DFT results

Sc2SnO5 in #36; HSE06; unit cell volume 377.0 Å³; number of atoms in the cell 32; volume per atom 11.78 Å³
Li2LaTa2O7 in #139; r2SCAN; unit cell volume (Z = 2) 287.5 Å³
BeZnSeTe in #25; HSE06; unit cell volume (Z = 1) 90.79 Å³
Ag2SiTe3 in Imm2; LDA; unit cell volume (12 atoms) 349.7 Å³
ZrSi3 in I4/mmm; PET-MAD-S 1.6 (machine-learned potential); unit cell volume 122.9 Å³; number of formula units Z 2
HfTi2Cr2N5 in #166; BEEF-vdW (remark: not the ground state); unit cell volume (hexagonal axes) 293.1 Å³; number of atoms in the cell 30
rhombohedral sodium azide; PBEsol; unit cell volume (hexagonal axes) 175.1 Å³; number of formula units Z 3
ZrHf3O8 in #25; MACE-MPA-0 (machine-learned potential); unit cell volume 256.2 Å³; number of formula units Z 1
TiMo3 in Fm-3m; PET-OMAD-S (machine-learned potential); unit cell volume (16 atoms) 243.3 Å³
Al2TaO5 in #1; r2SCAN; unit cell volume (Z = 6) 462.2 Å³; volume per atom 9.630 Å³
L11 NiCu; r2SCAN; unit cell volume (hexagonal axes, Z = 3) 65.05 Å³; volume per atom 10.84 Å³
WMoS4 in #8; HSE06+D3; unit cell volume 214.0 Å³; number of formula units Z 2; volume per atom 17.84 Å³
sodium metaborate (NaBO2) in #122; r2SCAN; unit cell volume (16 atoms) 134.9 Å³
Sr2SO in #123; PBE; unit cell volume (Z = 1) 93.61 Å³
BaPbTi2O6 in #38; PET-OMat-S+D3(BJ) (machine-learned potential); unit cell volume 260.1 Å³; number of atoms in the cell 20; volume per atom 13.00 Å³
Na2AgBiSb2 in #115; PET-MAD-S 1.6 (machine-learned potential) (remark: doubtful: it relaxed to a cell whose proportions differ from the given one's by over 8%); unit cell volume (6 atoms) 177.6 Å³
CaCu3O4 in #223; HSE06; unit cell volume (16 atoms) 172.0 Å³
BaMg2Pt in Cmcm; r2SCAN; unit cell volume 429.4 Å³; number of atoms in the cell 16
TiNbCN in R3m; PBE; unit cell volume (hexagonal axes) 125.9 Å³; number of atoms in the cell 12
TlOBr in #59; PBEsol+D3(BJ); unit cell volume (6 atoms) 131.0 Å³
SrPdH6 in #166; PBEsol; unit cell volume (hexagonal axes, Z = 3) 236.8 Å³
HgNpS2 in P-3m1; r2SCAN+rVV10; unit cell volume (Z = 1) 113.1 Å³; volume per atom 28.28 Å³
N in Cmcm; SevenNet-l3i5+D3(BJ) (machine-learned potential); unit cell volume (8 atoms) 161.1 Å³; volume per atom 20.14 Å³
SrPt2Ag3 in #191; r2SCAN; unit cell volume 121.3 Å³; number of atoms in the cell 6
Mg2Au6ZnAl in #2; r2SCAN; unit cell volume (Z = 1) 169.4 Å³
Sr2Cu2MgO2Se2 in #139; HSE06; unit cell volume (18 atoms) 304.5 Å³
BaSrZr2O6 in P4/mmm; rigid-ion Morse (force field); unit cell volume (10 atoms) 145.8 Å³; volume per atom 14.58 Å³
Sc2InN3 in #164; r2SCAN+D3(BJ); unit cell volume 69.96 Å³; number of atoms in the cell 6
InSbCl6 in #149; HSE06+D3; unit cell volume (Z = 1) 236.7 Å³
β-Na2S2 in P63/mmc; vdW-DF-cx; unit cell volume (8 atoms) 177.8 Å³
K5Sr2As3 in #139; MACE-MPA-0 (machine-learned potential); unit cell volume (Z = 2) 717.0 Å³
hcp yttrium; r2SCAN+rVV10; unit cell volume 66.14 Å³; number of atoms in the cell 2